* Rh2Ge (Pnma, orthorhombic): r²SCAN magnetic moment 0.00 μB/formula unit
* BaPbGeI4 (P2/m, monoclinic): r2SCAN+rVV10 net moment per formula unit 0.00 μB
* BeMn3Te4 (Cm, monoclinic): GGA-PBEsol total magnetization 0.00 μB per formula unit
* Cr3C2N (R-3m, rhombohedral): GGA-PBE total magnetic moment 0.00 μB per formula unit
* MgNi2Ta2O8 (C2/c, monoclinic): PBE+U (remark: another spin order may be lower) total spin moment per formula unit 4.00 μB
* V9Cr3B8 (P2/m): GGA-PBE total magnetic moment per formula unit 0.00 μB
* Fe3RuSi4 (Cmmm, orthorhombic): r²SCAN total spin moment 0.00 μB/formula unit
* ScGaO3 (Pna2_1, orthorhombic): r²SCAN net moment 0.00 μB/formula unit